Computed values

| Crystal | Space group | Functional | Result |
|---|---|---|---|
| tetragonal Zr₅Li | P4/mmm | DFT (PBEsol) | unit-cell volume (6 atoms) 128.7 Å³ |
| triclinic CrP₂O₇ | P1̄ | r²SCAN+U | volume of the conventional unit cell (20 atoms) 265.4 Å³ |
| LaCu2 | P6/mmm | DFT (PBE) | unit cell volume 63.07 Å³; number of formula units Z 1; volume per atom 21.02 Å³ |
| trigonal Pd₂Ga₃ | P3̄m1 | MACE-MPA-0 (machine-learned potential) | unit cell volume (Z = 1) 83.73 Å³ |
| NaCl | - | DFT (PBE) | unit cell volume 184.6 Å³; number of formula units Z 4; volume per atom 23.08 Å³ |
| tetragonal La₂SeS | P4/mmm | r²SCAN+rVV10 | volume of the conventional unit cell 106.8 Å³; number of formula units Z 1; volume per atom 26.70 Å³ |
| LiC2HO2 | P-1 | r2SCAN meta-GGA | unit cell volume 116.1 Å³; number of atoms in the cell 12 |
| orthorhombic SmCo₂Al₈ | Pbam | r2SCAN meta-GGA | volume of the unit cell 698.7 Å³; number of formula units Z 4; volume per atom 15.88 Å³ |
| tetragonal LaPdGe | I4₁md | r2SCAN meta-GGA | unit cell volume 277.9 Å³; number of atoms in the cell 12 |
| BiSb | R3m | DFT (PBEsol) | unit-cell volume (hexagonal axes, Z = 3) 193.6 Å³ |
| cubic KHgF₃ | Pm3̄m | PBEsol+D3 | unit cell volume (Z = 1) 89.50 Å³ |
| B2 RhZn | - | PET-OMAD-S (machine-learned potential) | volume of the unit cell 26.22 Å³; number of formula units Z 1 |
| triclinic Au₁₃Cu₂ | P1̄ | EAM (force field) | unit cell volume (Z = 1) 239.9 Å³ |
| monoclinic MgAg₆Al₂ | C2/c | r2SCAN meta-GGA | cell volume V (36 atoms) 608.8 Å³ |
| monoclinic CaV₂O₆ | C2/m | PET-OMat-S (machine-learned potential) | volume of the unit cell 285.8 Å³; number of formula units Z 2; volume per atom 15.88 Å³ |
| trigonal AgGaSeTe | P3m1 | DFT (PBEsol) | volume of the conventional unit cell (4 atoms) 87.84 Å³ |